Simulation summary

| crystal | space group | functional | result |
|---|---|---|---|
| Sr<sub>2</sub>InReO<sub>6</sub> | P2<sub>1</sub>/c | DFT (r2SCAN) | average phonon frequency 293 cm⁻¹; θ<sub>D</sub> (from mean phonon frequency) 562 K; largest frequency gap in the phonon band structure 66 cm⁻¹; zero-point energy (ZPE) 54.5 meV/atom; c<sub>V</sub>(298 K) 0.359 J g⁻¹ K⁻¹ |
| V<sub>4</sub>SiSe<sub>4</sub>S<sub>4</sub> | F-43m | DFT (r2SCAN) | V phonon band center 228 cm⁻¹; Si phonon band center 344 cm⁻¹; Se phonon band center 157 cm⁻¹; S phonon band center 271 cm⁻¹ |